Simulation summary

According to DFT-HSE06, In_Si at the Er3Si5(0001)/Si(111) interface (sheet concentration of 1.3×10¹⁴ atoms/cm²) (remark: an idealized interface; the same calculation in r2SCAN failed its lab check) has a barrier height for electrons (ΦB,n) of 0.41 eV and a hole Schottky barrier height of 0.74 eV.
At the r²SCAN with HSE06 band edges level, RuB2 on ZnO(0001) (remark: this method failed its lab check) shows a barrier height ΦBn of -1.38 eV and a barrier height ΦBp of 3.88 eV.